Computed values

We ran DFT-HSE06 on CsPuTeO6 in Imma, orthorhombic and found that its computed min. direct gap is 2.23 eV.
We ran DFT-HSE06 on Cs3RbPb5Po(CO3)4F4 in R3m, rhombohedral and found that its computed min. direct gap is 2.65 eV.
We ran r²SCAN+rVV10 on FrRb2Br3 in P-3m1, trigonal and found that its computed min. direct gap is 4.60 eV, its computed energy gap including spin-orbit interaction is 4.43 eV and its computed lowest direct bandgap including spin-orbit interaction is 4.43 eV.
We ran r²SCAN+rVV10 on K2ThGeTe4 in P2/m, monoclinic and found that its computed min. direct gap is 1.68 eV and its computed energy gap including spin-orbit interaction is 1.42 eV.
When TlAuSnS3 in P21/m is calculated with DFT-HSE06, the computed min. direct gap is 1.83 eV, the computed energy gap including spin-orbit interaction is 1.24 eV and the computed lowest direct bandgap including spin-orbit interaction is 1.71 eV.
When MnGeF6 in Fm-3m is calculated with DFT-HSE06, the computed min. direct gap is 4.95 eV.
When HfSnO4 in Cmmm, orthorhombic is calculated with DFT-HSE06, the computed min. direct gap is 4.12 eV and the computed energy gap including spin-orbit interaction is 4.12 eV.
When Na2Ti2As2O in I4/mmm, tetragonal is calculated with DFT-HSE06, the computed min. direct gap is 0.57 eV.
When CuAlSiAs2S in C2221, orthorhombic is calculated with r²SCANh, the computed min. direct gap is 1.25 eV, the computed energy gap including spin-orbit interaction is 1.24 eV, the crystallographic density D_x is 4.14 g cm⁻³ and the signed distance to the hull of all other phases (positive above) is 41 meV/atom.
When BaFe4O4(AsO4)2 in R3m is calculated with r²SCAN+U, the computed min. direct gap is 2.19 eV.
When Cs3Tl2Cl9 in R-3c, rhombohedral is calculated with r²SCAN+rVV10, the computed min. direct gap is 2.61 eV and the computed energy gap including spin-orbit interaction is 2.58 eV.
We ran DFT-HSE06 on Rb8Al8O15(O2) in P1 and found that its computed min. direct gap is 5.61 eV and its computed energy gap including spin-orbit interaction is 5.58 eV.
We ran DFT-r2SCAN on SrAg3GaSe4 in C2/m, monoclinic and found that its computed min. direct gap is 0.69 eV.
When TlCaBiO4 in Imma is calculated with DFT-HSE06, the computed min. direct gap is 2.68 eV, the computed energy gap including spin-orbit interaction is 2.10 eV and the computed lowest direct bandgap including spin-orbit interaction is 2.66 eV.
We ran DFT-r2SCAN on Sc2Ti2O7 in Fd-3m, cubic and found that its computed min. direct gap is 2.81 eV.
We ran GW (G0W0@r²SCAN) on Ca2B2O5 in P212121 and found that its computed min. direct gap is 7.93 eV, its VBM quasiparticle weight Z is 0.80 and its Z_CBM is 0.87.
We ran DFT-HSE06 on Ca3Sb2Te2S4 in R-3m, rhombohedral and found that its computed min. direct gap is 1.54 eV, its computed energy gap including spin-orbit interaction is 1.24 eV and its computed lowest direct bandgap including spin-orbit interaction is 1.24 eV.
When ordered Ba0.5Sr0.5WO4 in I-4m2, tetragonal is calculated with DFT-r2SCAN, the computed min. direct gap is 5.06 eV and the computed energy gap including spin-orbit interaction is 5.03 eV.
We ran r²SCAN+rVV10 on GeSiN2S in P21/c, monoclinic and found that its computed min. direct gap is 2.96 eV.
We ran DFT-HSE06 on C6H5Ag2BrO5S in P21/c and found that its computed min. direct gap is 3.54 eV and its computed energy gap including spin-orbit interaction is 3.54 eV.
When LiSbSe2 in R-3m, rhombohedral is calculated with DFT-HSE06, the computed min. direct gap is 1.11 eV.
In experiments on HgCl (I4/mmm), the band gap is 3.5 eV. When HgCl in I4/mmm is calculated with DFT-HSE06, the computed min. direct gap is 3.93 eV, the computed energy gap including spin-orbit interaction is 3.32 eV and the computed lowest direct bandgap including spin-orbit interaction is 3.98 eV.
When Sc2GeBr2 in R-3m, rhombohedral is calculated with r²SCAN+rVV10, the computed min. direct gap is 0.74 eV.
We ran r²SCAN+rVV10 on NaTlSr2Cl6 in R3, rhombohedral and found that its computed min. direct gap is 4.67 eV and its computed energy gap including spin-orbit interaction is 4.41 eV.